First-principles data

According to r2SCAN, monoclinic Pt₄Rh₃V₂ [C2/m] has a V 3d PDOS at E_F (states/eV/V atom) of 1.13, a Rh 4d PDOS at E_F (states/eV/Rh atom) of 1.05 and a Pt 5d PDOS at E_F (states/eV/Pt atom) of 0.61.

According to r2SCAN+rVV10, tetragonal Eu₂LiMg [P4/mmm] has a volumetric mass density of 4.31 g/cm3, an energy above the convex hull of competing phases of 34 meV atom⁻¹, a cohesive energy of 2.08 eV per atom and an electronic density of states at the Fermi level N(E_F) of 0.98 per eV per atom.